Formula, Space group, Case, Theory, Remark, Result
LaY3O6, Ia-3, (111) slab, band alignment in G0W0 (on r²SCAN's bands), -, surface ionisation potential of the most stable crystal face from one-shot GW 7.01 eV; surface EA (G0W0) 1.06 eV
γ-Ca3(PO4)2, -, (0001) slab, band alignment in G0W0 (on r²SCAN's bands), about 3.2 eV more on a face of like energy, "surface ionisation potential of the most stable crystal face from one-shot GW 6.59 eV; E_vac − E_CBM (G0W0, most stable face) -2.40 eV"
Cs2CaZrO4, P2/c, (100) slab, band alignment in G0W0 (on r²SCAN's bands), -, surface ionisation potential of the most stable crystal face from one-shot GW 3.07 eV; surface EA (G0W0) -1.62 eV
NaTl(SO4)2, C2/m, (001) slab, band alignment in G0W0 (on r²SCAN's bands), about 2.0 eV more on a face of like energy, surface ionisation potential of the most stable crystal face from one-shot GW 7.94 eV; surface EA (G0W0) 3.03 eV